Task: estimate the GGA-PBEsol result for anatase-type SnO2.
Answer: cell volume V 164.9 Å³ and number of formula units Z 4

Task: estimate the r²SCAN+rVV10 result for NaBrO3 [P2_13, cubic].
Answer: cell volume 289.0 Å³, number of atoms in the cell 20 and volume per atom 14.45 Å³

Q: What does Tersoff (force field) give for Si4C [R3m, rhombohedral]?
A: The volume of the unit cell (hexagonal axes) is 471.7 Å³ and the number of atoms in the cell is 30.

Q: What does GGA-PBE give for zircon-type YAsO4 [I4_1/amd, tetragonal]?
A: The unit-cell volume is 325.2 Å³, the number of formula units Z is 4 and the volume per atom is 13.55 Å³.